DFT results

According to DFT-r2SCAN, AuLa4LiO8 (Cmmm) (at 300 K) has a median phonon mean free path for heat conduction of 20 nm, a median v_g of heat-carrying phonons of 2.9 km s⁻¹ and a median relaxation time τ of the heat carriers of 7.2 ps.
At the DFT-r2SCAN level, SnRhCa (P-62m) shows a R(450 nm) of 53 %, a R(550 nm) of 56 %, a R(633 nm) of 63 % and a R(650 nm) of 63 %.